{"formula": "1L-GeSe/Ga(010) interface", "xc": "r2SCAN+rVV10", "remark": "the sheet didn't stay whole", "work of adhesion W_adh for rigid separation [J m⁻²]": 1.131, "out-of-plane spacing between the 2D layer and the electrode [Å]": 2.55, "contact work function [eV]": 4.826, "vacuum level change (sheet-covered minus bare surface) [eV]": -0.379}